DFT results

KCuHfSe3 in Cmcm, temperature: 300 by HSE => lattice thermal conductivity along the most conductive direction at 300 K from the Boltzmann transport equation with HSE06 2.37 W/(m·K), isotopically pure mean κL at 300 K (HSE06, BTE) 1.58 W/(m·K), 4ph share of the total scattering rate of heat-carrying phonons at 300 K (HSE06 phonon BTE) 14.6 %, phonon mean-free-path at a normalised accumulated thermal conductivity of 0.5 at 300 K (Peierls–Boltzmann equation, HSE06) 12.1 nm, BTE-calculated a-axis lattice thermal conductivity κL at T = 300 K at the HSE06 level 2.37 W/(m·K), lattice thermal conductivity along the b axis at 300 K from the Boltzmann transport equation with HSE06 0.45 W/(m·K)
Cu2CdGeSeS3 in Cm, temperature: 300 by HSE => lattice thermal conductivity along the most conductive direction at 300 K from the Boltzmann transport equation with HSE06 4.92 W/(m·K), isotopically pure mean κL at 300 K (HSE06, BTE) 4.45 W/(m·K), 4ph share of the total scattering rate of heat-carrying phonons at 300 K (HSE06 phonon BTE) 15.2 %, phonon mean-free-path at a normalised accumulated thermal conductivity of 0.5 at 300 K (Peierls–Boltzmann equation, HSE06) 130.6 nm, BTE-calculated a-axis lattice thermal conductivity κL at T = 300 K at the HSE06 level 4.92 W/(m·K), lattice thermal conductivity along the b axis at 300 K from the Boltzmann transport equation with HSE06 4.60 W/(m·K)
KSi2O3N in P6322 by HSE => lattice thermal conductivity along the most conductive direction at 300 K from the Boltzmann transport equation with HSE06 6.41 W/(m·K)